DFT results

Task: estimate the r2SCAN result for La2CF2 in P-3m1.
Answer: field gradient Vzz (La) 2.07 ×10²¹ V/m², field gradient's asymmetry (La) 0.00, quadrupole coupling size (La) 10.3 MHz, highest NQR line (La) 2.21 MHz, field gradient Vzz (C) -0.036 ×10²¹ V/m² and field gradient's asymmetry (C) 0.00